Calculations on AuAg₂La₆ in #164 with r²SCAN yield a shear modulus of 15.8 GPa, a Young's modulus of 42.4 GPa, a Poisson ratio of 0.34, a density of 7.55 g/cm³, a hydrostatic bulk modulus of 44.2 GPa and a universal anisotropy index of 0.30.